Simulation summary

C13H16O4 [P-1] by r2SCAN+rVV10 → energy above hull 186 meV/atom, cohesive energy 4.79 eV/atom, density 1.39 g/cm³
Ac3MoO6Cl3 [P6_3/m] by r²SCAN → energy above hull 0.0 meV/atom, cohesive energy 6.03 eV/atom, density 7.19 g/cm³, formation energy with spin-orbit coupling -3.173 eV/atom
Na2BaPuBr8 [P2/m] by r2SCAN+rVV10 → energy above hull 74 meV/atom, cohesive energy 3.50 eV/atom, density 4.26 g/cm³, formation energy with spin-orbit coupling -1.830 eV/atom
Pr4Si2O7Se3 [I4_1/amd] by r²SCAN (remark: 4f levels left out) → energy above hull 0.0 meV/atom, density 5.92 g/cm³